Computed values

Calculations on Na6Cu3P4O16 (space group I-43d, #220) with a learned potential, harmonic, on a structure that the potential relaxed and DFT didn't yield a MLIP-predicted lowest ω_opt(Γ) (< 0 if imaginary) of 62 cm^-1, a highest Γ-point phonon frequency without LO-TO splitting (machine-learning potential) of 1158 cm^-1, a phonon ω_min over cell-doubling q (ML potential, < 0 if imaginary) of 51 cm^-1, a frequency of the most unstable phonon mode with a machine-learned interatomic potential (negative, or 0 if all modes are stable) of 0 cm^-1, a MLIP maximum phonon frequency of 1160 cm^-1 and an average phonon frequency from a machine-learning interatomic potential of 434 cm^-1.

Calculations on CaNiIn2O5 (space group C2/m) with PET-OMat, harmonic, on a structure that the potential relaxed and DFT didn't yield a MLIP-predicted lowest ω_opt(Γ) (< 0 if imaginary) of 51 cm^-1, a highest Γ-point phonon frequency without LO-TO splitting (machine-learning potential) of 594 cm^-1, a phonon ω_min over cell-doubling q (ML potential, < 0 if imaginary) of 32 cm^-1, a frequency of the most unstable phonon mode with a machine-learned interatomic potential (negative, or 0 if all modes are stable) of 0 cm^-1, a MLIP maximum phonon frequency of 594 cm^-1 and an average phonon frequency from a machine-learning interatomic potential of 291 cm^-1.